Crystal	Method	Remark	Result
Ge<sub>21</sub>Sb<sub>12</sub>Te<sub>67</sub> glass	r2SCAN with HSE06's shift	a learned potential made the glass; this method failed a lab check: Tauc gap, between like materials	theoretical Tauc optical gap 0.609 eV
amorphous Ge9Te63Se28	r2SCAN with HSE06's shift	a learned potential made the glass; this method failed a lab check: Tauc gap, between like materials	theoretical Tauc optical gap 0.660 eV
75.6SiO<sub>2</sub>-11.1B<sub>2</sub>O<sub>3</sub>-13.3ZrO<sub>2</sub> glass (mol%)	r2SCAN with HSE06's shift	a learned potential made the glass	theoretical Tauc optical gap 6.184 eV; refractive index at 633 nm 1.512
77Ta<sub>2</sub>O<sub>5</sub>-23La<sub>2</sub>O<sub>3</sub> glass (mol%)	r2SCAN with HSE06's shift	a learned potential made the glass	theoretical Tauc optical gap 4.780 eV; refractive index at 633 nm 2.093
amorphous Sn66In16Si12Zn6 oxide	r2SCAN with HSE06's shift	a learned potential made the glass	theoretical Tauc optical gap 2.413 eV; refractive index at 633 nm 2.035
90.5Ta<sub>2</sub>O<sub>5</sub>-9.5HfO<sub>2</sub> glass (mol%)	r2SCAN with HSE06's shift	a learned potential made the glass	theoretical Tauc optical gap 4.628 eV; refractive index at 633 nm 2.135
52Al<sub>2</sub>O<sub>3</sub>-48Y<sub>2</sub>O<sub>3</sub> glass (mol%)	r2SCAN with HSE06's shift	a learned potential made the glass	theoretical Tauc optical gap 5.682 eV; refractive index at 633 nm 1.837
89Ta<sub>2</sub>O<sub>5</sub>-11Nb<sub>2</sub>O<sub>5</sub> glass (mol%)	r2SCAN with HSE06's shift	a learned potential made the glass	theoretical Tauc optical gap 4.507 eV; refractive index at 633 nm 2.105
Ge<sub>23</sub>Sb<sub>12</sub>Te<sub>56</sub>Se<sub>9</sub> glass	r2SCAN with HSE06's shift	a learned potential made the glass; this method failed a lab check: Tauc gap, between like materials	theoretical Tauc optical gap 0.745 eV